Computed values

With optB86b-vdW, we obtain for trigonal Ru3 Sb2 [P-3m1, trigonal] a volume of the unit cell (Z = 1) of 89.64 Å³ and a volume per atom of 17.93 Å³.
Calculations on hexagonal Cr1 P1 Ti1 [P-62m, hexagonal] with DFT (PBE) yield a unit cell volume (Z = 3) of 115.1 Å³.
With DFT (PBEsol), we obtain for orthorhombic Ag8 Rb2 Se3 Te3 [Pmm2, orthorhombic] a unit-cell volume of 402.1 Å³ and a number of atoms in the cell of 16.
Calculations on tetragonal Be3 Co4 V1 [P4/mmm, tetragonal] with r2SCAN meta-GGA yield a unit cell volume (Z = 1) of 74.00 Å³ and a volume per atom of 9.250 Å³.
Calculations on tetragonal Ge2 Mn2 Yb1 [I4/mmm, tetragonal] with MS-B86bl (remark: not the ground state) yield a unit cell volume (Z = 2) of 167.7 Å³ and a volume per atom of 16.77 Å³.
Calculations on NiSb2O4 [P42/mbc] with r2SCAN+U yield a conventional cell volume of 423.4 Å³ and a number of atoms in the cell of 28.
Calculations on trigonal Br3 Cs1 K2 [P-3m1, trigonal] with SevenNet-l3i5 (machine-learned potential) yield a cell volume V of 251.1 Å³, a number of formula units Z of 1 and a volume per atom of 41.85 Å³.
With HSE06 hybrid DFT, we obtain for trigonal Be2 Cd2 S1 Te3 [P3m1, trigonal] a unit cell volume of 210.7 Å³ and a number of formula units Z of 1.
Calculations on Mg3Hf2O7 [Cmc21] with MACE-MPA-0 (machine-learned potential) yield a conventional cell volume (Z = 4) of 558.1 Å³.
Calculations on monoclinic Ge4 Mo1 Si4 Ti2 W1 [C2, monoclinic] with r2SCAN meta-GGA yield a volume of the conventional unit cell (24 atoms) of 351.0 Å³.
Calculations on Bi2S2BrCl [Pmm2] with r2SCAN+D4+SOC yield a volume of the unit cell of 176.9 Å³, a number of atoms in the cell of 6 and a volume per atom of 29.48 Å³.
With DFT (PBEsol), we obtain for ZrTiN2 [P4/mmm] a unit-cell volume (4 atoms) of 42.66 Å³.